We ran PBE on barium digermanide (BaGe2) (P4332) and found that its conventional cell volume (12 atoms) is 343.1 Å³.
We ran r²SCAN on SrPd5 (P6/mmm) and found that its conventional cell volume is 111.3 Å³ and its number of atoms in the cell is 6.
We ran PBE+D3 on sphalerite-type cadmium telluride and found that its volume of the unit cell (8 atoms) is 280.1 Å³.
We ran PBE on SrHfSb2Se2 (P4mm) and found that its unit-cell volume is 158.6 Å³, its number of atoms in the cell is 6 and its volume per atom is 26.44 Å³.
We ran LDA on In3PSb2 (I4/mmm) and found that its unit cell volume (12 atoms) is 296.9 Å³.
We ran r²SCAN on P2O5 (C2) and found that its unit cell volume is 174.0 Å³, its number of atoms in the cell is 14 and its volume per atom is 12.43 Å³.
We ran PET-OMat-S (machine-learned potential) on FeCo6Pt7 (P4/mmm) and found that its volume of the conventional unit cell is 189.3 Å³ and its number of formula units Z is 1.
When HgSnP2Se6 (P-1) is calculated with r2SCANh, the cell volume V (Z = 2) is 553.8 Å³ and the volume per atom is 27.69 Å³.
We ran MACE-MPA-0 (machine-learned potential) on NaBa2O6Cl (Fm-3m) and found that its unit cell volume (40 atoms) is 619.8 Å³.
When BaAu2InSn (I-4m2) is calculated with PBEsol, the unit cell volume (Z = 2) is 254.8 Å³ and the volume per atom is 25.48 Å³.
When BiSn4PTe4 (I4) is calculated with r²SCAN, the conventional cell volume (20 atoms) is 625.6 Å³ and the volume per atom is 31.28 Å³.
When InCdF3 (Pm-3m) is calculated with r²SCAN, the volume of the conventional unit cell is 86.36 Å³ and the number of atoms in the cell is 5.
When MgSiN2 (R3m) is calculated with r²SCAN, the unit cell volume (hexagonal axes, Z = 3) is 129.5 Å³.
We ran PBEsol on BaZnF5 (C2/c) and found that its unit cell volume is 489.1 Å³, its number of formula units Z is 4 and its volume per atom is 17.47 Å³.
We ran vdW-DF-cx on Ru2Rh3Pt2 (C2/m) and found that its volume of the conventional unit cell (14 atoms) is 195.0 Å³ and its volume per atom is 13.93 Å³.
When LiLa8Zn7C8 (Cm) is calculated with r²SCAN, the unit cell volume is 986.9 Å³, the number of formula units Z is 2 and the volume per atom is 20.56 Å³.
When delta-Sb2Te is calculated with r2SCAN+D3(BJ), the cell volume (9 atoms) is 285.5 Å³.
When W2CoIr9 (P4/mmm) is calculated with r²SCAN, the cell volume V (Z = 1) is 170.9 Å³.
When RaMn2F6 (P-31m) is calculated with r2SCAN+U, the unit cell volume (Z = 1) is 156.3 Å³.
We ran r²SCAN on La3Co (Cmcm) and found that its volume of the conventional unit cell (16 atoms) is 490.1 Å³ and its volume per atom is 30.63 Å³.
When Al2NP (P-6m2) is calculated with MACE-MPA-0+D3(BJ) (machine-learned potential), the unit cell volume (4 atoms) is 62.73 Å³.
When IrNiCu (I4mm) is calculated with PBEsol, the volume of the conventional unit cell is 72.42 Å³ and the number of atoms in the cell is 6.
When Ag3NiAl4 (R3) is calculated with PET-OMat-S (machine-learned potential), the unit cell volume (hexagonal axes, Z = 3) is 376.6 Å³.
When In5P4As (I-4) is calculated with PBE+D3, the unit cell volume is 539.1 Å³ and the number of formula units Z is 2.
We ran PBEsol on zinc blende aluminium phosphide (F-43m) and found that its conventional cell volume (8 atoms) is 163.8 Å³ and its volume per atom is 20.47 Å³.
We ran r²SCAN on Sr2FeRhO6 (I4/m) and found that its conventional cell volume is 239.4 Å³, its number of formula units Z is 2 and its volume per atom is 11.97 Å³.
When NaNbO3 (R3c) is calculated with PBE, the cell volume V (hexagonal axes, Z = 6) is 369.5 Å³.
When MoOs8Ir (Amm2) is calculated with r²SCAN, the unit cell volume (20 atoms) is 283.2 Å³.
We ran PET-OMat-S (machine-learned potential) on KZn2Al2 (I4/mmm) (remark: doubtful: it relaxed to a cell whose proportions differ from the given one's by over 8%) and found that its conventional cell volume is 228.2 Å³ and its number of formula units Z is 2.
We ran r²SCAN on CaTiGe3 (P63/mmc) and found that its cell volume (10 atoms) is 200.1 Å³ and its volume per atom is 20.01 Å³.
When TiWCo6 (P-6m2) is calculated with PBEsol, the unit-cell volume is 88.47 Å³ and the number of atoms in the cell is 8.
When tungsten disulphide (WS2) (P31m) is calculated with r2SCAN+rVV10, the cell volume V (9 atoms) is 166.7 Å³ and the volume per atom is 18.52 Å³.